Computed values

Cu2Au3Sn [No. 65]
functional: BEEF-vdW
volume of the conventional unit cell: 211.4 Å³
number of formula units Z: 2

Hf4CoNi3Si4 [No. 6]
functional: PBEsol
volume of the unit cell (12 atoms): 170.1 Å³